DFT results

| Formula | Symmetry | Functional | Result |
|---|---|---|---|
| Sc2O3 | R-3c | r²SCAN | unit cell volume (hexagonal axes) 350.1 Å³; number of atoms in the cell 30 |
| NbAl<sub>2</sub> | Fm-3m, #225 | r²SCAN | cell volume V (12 atoms) 242.5 Å³; volume per atom 20.20 Å³ |
| Cu<sub>2</sub>CoNiO<sub>4</sub> | C2/c, #15 | PBE+U | unit cell volume 321.6 Å³; number of formula units Z 4 |
| MgZrPtAu | F-43m, #216 | r²SCAN | unit cell volume 288.2 Å³; number of atoms in the cell 16 |
| CuGaF4 | R-3m | GGA-PBE | volume of the unit cell (hexagonal axes) 205.9 Å³; number of atoms in the cell 18 |
| GdRu2Ge2 | I4/mmm | GGA-PBEsol | volume of the conventional unit cell 174.7 Å³; number of atoms in the cell 10 |
| ScMoCrMn3 | P63mc | r²SCAN | cell volume V (12 atoms) 179.8 Å³ |
| Fr<sub>2</sub>CsCuF<sub>6</sub> | Fm-3m, #225 | GGA-PBEsol | cell volume V 819.1 Å³; number of atoms in the cell 40; volume per atom 20.48 Å³ |
| C40 chromium disilicide | - | LDA | cell volume V (9 atoms) 102.2 Å³; volume per atom 11.35 Å³ |
| K3Na6As2P | Immm | HSE06 | volume of the conventional unit cell 586.0 Å³; number of formula units Z 2; volume per atom 24.42 Å³ |
| Y<sub>2</sub>ZrCo<sub>2</sub> | P4/mbm, #127 | GGA-PBEsol | cell volume V (Z = 2) 195.3 Å³ |
| Heusler Pd2HfAl | Fm-3m | vdW-DF-cx | volume of the conventional unit cell (16 atoms) 257.4 Å³ |